Computed values

hexagonal Ce$_{3}$Co$_{11}$B$_{4}$ (space group P6/mmm) / r²SCAN (remark: the magnetic order is undecided) / magnetic moment: 7.30 μB per formula unit
Mo2O2BrCl5 (space group P21) / r2SCAN+U+rVV10 / magnetic moment: 0.00 μB per formula unit
orthorhombic OsBeGe (space group Fdd2) / r²SCAN / magnetic moment: 0.00 μB per formula unit
monoclinic Rb$_{2}$V$_{2}$OF$_{10}$ (space group P2/c) / PBE+U / magnetic moment: 0.00 μB per formula unit
hexagonal LuAu$_{3}$Sc$_{2}$O$_{6}$ (space group P6$_{3}$/mcm) / r²SCAN / magnetic moment: 0.00 μB per formula unit
orthorhombic LiSr$_{2}$ScSi$_{2}$ (space group Pmc2$_{1}$) / r²SCAN / magnetic moment: 0.00 μB per formula unit
L21 Co$_{2}$FeAl / WC / magnetic moment: 4.95 μB per formula unit
orthorhombic Mn$_{2}$AlGaGe$_{2}$ (space group Imma) / SOGGA (remark: another spin order may be lower) / magnetic moment: 3.32 μB per formula unit
cubic Nd$_{3}$SrN (space group Pm-3m) / PBEsol+U (remark: another spin order may be lower) / magnetic moment: 10.71 μB per formula unit
BaFeTe3 (space group P1) / r²SCAN / magnetic moment: 0.04 μB per formula unit
orthorhombic MgZr$_{2}$N$_{3}$ (space group Pnma) / r²SCAN / magnetic moment: 0.00 μB per formula unit
orthorhombic TmNiB$_{4}$ (space group Pbam) / r²SCAN (remark: 4f moments left out) / magnetic moment: 0.00 μB per formula unit
FeAlF5 (space group Immm) / r2SCAN+U / magnetic moment: 0.00 μB per formula unit
Na2Sc4S5 (space group P-3m1) / r2SCAN+rVV10 / magnetic moment: 0.00 μB per formula unit
lakargiite (calcium zirconium trioxide) / r2SCAN0 / magnetic moment: 0.00 μB per formula unit
orthorhombic chromium antimony trisulfide (space group Pnma) / r²SCAN (remark: the magnetic order is undecided) / magnetic moment: 3.0 μB per formula unit
orthorhombic LiTiAs (space group Pnma) / r²SCAN / magnetic moment: 0.00 μB per formula unit
beta-uranium(V,VI) oxide / PBEsol (remark: other calculations of this phase find no net moment) / magnetic moment: 2.00 μB per formula unit
cubic Ta$_{2}$ReMn (space group Fm-3m) / r²SCAN / magnetic moment: 0.00 μB per formula unit
UNSe (space group P4/nmm) / r2SCAN+rVV10 / magnetic moment: 1.00 μB per formula unit
monoclinic silver chromium thiophosphate (space group P2/c) / r2SCAN+rVV10 / magnetic moment: 0.00 μB per formula unit
trigonal EuAl$_{2}$Si$_{2}$O$_{8}$ (space group P-3) / r²SCAN / magnetic moment: 7.00 μB per formula unit
cubic PtSbSe (space group P2$_{1}$3) / r2SCAN+rVV10 / magnetic moment: 0.00 μB per formula unit
cubic LaEuCoH$_{6}$ (space group F-43m) / r²SCAN / magnetic moment: 9.0 μB per formula unit